DFT results

Q: What does HSE06 give for Y4NiMn3O12 (P-1) (temperature: 300)?
A: The Γ_4ph/Γ_total of heat-carrying modes (300 K, BTE, HSE06) is 5.4 % and the κ-weighted median phonon MFP (HSE06, BTE, 300 K) is 35.8 nm.